First-principles data

Compound; Space group; Functional; Result
BaLa4Al5; P4/mmm; r2SCAN; "nearest neighbours (La–Al) 3.25 Å; nearest neighbours (Ba–Al) 3.60 Å"
TlCoInCl6; C2; r2SCAN+U+rVV10; "mean Bader charge (Tl) 0.80 e; mean Bader charge (Co) 1.28 e; mean Bader charge (In) 1.75 e; mean Bader charge (Cl) -0.64 e"